Formula; Symmetry; System; Method; Remark; Result
CuScS2; P3m1, No. 156; small hole polaron; r2SCAN meta-GGA; no self-trapped carrier was found; energy gain upon self-trapping 0.00 eV
Mg6SeS5; C2/m, No. 12; excess electron self-trapped as a small polaron; r2SCAN meta-GGA; no self-trapped carrier was found; energy gain upon self-trapping 0.00 eV
orthorhombic CaZrO3; Pnma, No. 62; excess electron self-trapped as a small polaron; r2SCAN meta-GGA; -; "energy gain upon self-trapping 0.05 eV; level position below the CBM 0.74 eV; distortion energy E_dist 0.69 eV"
Sr6YAl(BO3)6; R-3, No. 148; small hole polaron; r2SCAN meta-GGA; -; "energy gain upon self-trapping 0.98 eV; level position above the VBM 2.31 eV; distortion energy E_dist 1.33 eV"
Sr2DyNbO6; P2_1/c, No. 14; small hole polaron; r2SCAN meta-GGA; -; "energy gain upon self-trapping 0.72 eV; level position above the VBM 1.89 eV; distortion energy E_dist 1.17 eV; hopping barrier 0.33 eV"
beta-Y2Si2O7; C2/m, No. 12; excess electron self-trapped as a small polaron; r2SCAN meta-GGA; no self-trapped carrier was found; energy gain upon self-trapping 0.00 eV
SrCa(CO3)2; Pmc2_1, No. 26; small hole polaron; r2SCAN meta-GGA; -; "energy gain upon self-trapping 0.97 eV; level position above the VBM 2.29 eV; distortion energy E_dist 1.32 eV; hopping barrier 0.34 eV"
CdSbP; C2, No. 5; excess electron self-trapped as a small polaron; r2SCAN+rVV10; no self-trapped carrier was found; energy gain upon self-trapping 0.00 eV